First-principles data

r2SCAN+rVV10 predicts that TlCrP2Se7 (space group C2) has a Néel transition temperature of 12 K, a mean-field estimate of the ordering temperature of 22 K, a θCW of -25 K, a magnon band width of 5.7 meV and a largest spin-wave velocity of 3.1 km s⁻¹.